When AlAu2Mg (Fm-3m, #225) is calculated with PET-OMAD-S (machine-learned potential), the unit cell volume is 263.9 Å³ and the number of atoms in the cell is 16. We ran SevenNet-l3i5+D3(BJ) (machine-learned potential) on strontium aluminum niobate (P4/mmm, #123) and found that its unit cell volume (Z = 1) is 122.6 Å³. When Al3Ga3Ni10 (Pm, #6) is calculated with GGA-PBE, the unit cell volume is 188.0 Å³ and the number of formula units Z is 1. When BiSbOSe2 (Cmc2_1, #36) is calculated with vdW-DF2 (remark: doubtful: it relaxed to a cell whose proportions differ from the given one's by over 8%), the unit cell volume (Z = 4) is 536.3 Å³. We ran SCAN0 on BiInCsH (P3m1, #156) and found that its unit cell volume is 131.0 Å³ and its number of formula units Z is 1. We ran GGA-PBEsol on Hg5SeTe4 (Cm) and found that its unit cell volume (20 atoms) is 670.4 Å³. We ran r2SCAN meta-GGA on Mg3YN3 (P-31m, #162) and found that its unit cell volume is 187.9 Å³, its number of formula units Z is 2 and its volume per atom is 13.42 Å³. When IrOs7Ti4Si4 (P-43m, #215) is calculated with r2SCAN meta-GGA, the unit cell volume (16 atoms) is 216.6 Å³. When LuCsF4 (P-3m1, #164) is calculated with r2SCAN+rVV10, the unit cell volume is 209.4 Å³ and the number of atoms in the cell is 12. We ran SCAN+rVV10 on ZnCdSi2Sb2P2 (C2, #5) and found that its unit cell volume is 380.2 Å³ and its number of atoms in the cell is 16. When W2VTiN2 (C222, #21) is calculated with r2SCAN meta-GGA, the unit cell volume is 276.6 Å³ and the number of formula units Z is 4. When Bi2OS2 (P4/nmm) is calculated with rev-vdW-DF2, the unit cell volume (10 atoms) is 219.7 Å³. When PdNi2Ge2 (P4/nmm, #129) is calculated with r2SCAN meta-GGA, the unit cell volume is 148.6 Å³, the number of atoms in the cell is 10 and the volume per atom is 14.86 Å³. We ran GGA-PBEsol on Zn3MgO4 (Pm, #6) and found that its unit cell volume is 94.85 Å³ and its number of formula units Z is 1. We ran r2SCAN meta-GGA on Al2CoFe4 (R-3m, #166) and found that its unit cell volume (hexagonal axes, Z = 3) is 251.6 Å³ and its volume per atom is 11.98 Å³. When Pb3S (I4/mmm, #139) is calculated with r2SCAN+rVV10, the unit cell volume is 238.2 Å³ and the number of formula units Z is 2. When Na2SiMoN4 (I-4) is calculated with DFT-LDA, the unit cell volume (16 atoms) is 209.9 Å³. We ran PET-OMat-S (machine-learned potential) on MnSrSb2 (P4/nmm, #129) and found that its unit cell volume (Z = 2) is 219.7 Å³. When AlSi4Mo5 (P4/mmm, #123) is calculated with GGA-PBEsol, the unit cell volume (Z = 1) is 140.7 Å³. When BiCa2I (Imma, #74) is calculated with r2SCAN meta-GGA, the unit cell volume is 1126 Å³ and the number of formula units Z is 8. We ran r2SCAN+D3(BJ) on In2Sc3P3N2 (C2/m) and found that its unit cell volume is 335.8 Å³ and its number of formula units Z is 2. We ran r2SCAN+rVV10 on CoCsP (P4/nmm, #129) and found that its unit cell volume (6 atoms) is 171.2 Å³. When Sn4IrNa (I4/mcm, #140) is calculated with r2SCAN meta-GGA, the unit cell volume (Z = 4) is 591.6 Å³ and the volume per atom is 24.65 Å³. We ran r2SCAN meta-GGA on SnY2Te4 (Cm, #8) and found that its unit cell volume (Z = 2) is 494.4 Å³. When Bi2MgN (P6_3/mmc, #194) is calculated with r2SCAN meta-GGA, the unit cell volume (Z = 2) is 176.0 Å³. We ran optB88-vdW on layered lithium cobalt oxide (R-3m, #166) and found that its unit cell volume (hexagonal axes) is 97.91 Å³ and its number of formula units Z is 3. We ran r2SCAN+rVV10 on tetragonal TlInSe2 (I4/mcm) and found that its unit cell volume (Z = 4) is 445.6 Å³. We ran GGA-PBEsol on shandite-type Ni3Sn2S2 (R-3m) and found that its unit cell volume (hexagonal axes) is 331.7 Å³ and its number of formula units Z is 3. We ran r2SCAN meta-GGA on PdTb6Se5 (C2/m, #12) and found that its unit cell volume (24 atoms) is 581.0 Å³ and its volume per atom is 24.21 Å³. We ran MACE-MPA-0 (machine-learned potential) on Al3CoNi2 (P4/mmm, #123) and found that its unit cell volume (6 atoms) is 71.24 Å³. When MnNiPtAl (F-43m) is calculated with DFT-LDA, the unit cell volume (Z = 4) is 203.0 Å³. When Au3Hf2 (P4/nmm, #129) is calculated with r2SCAN meta-GGA, the unit cell volume (10 atoms) is 187.2 Å³.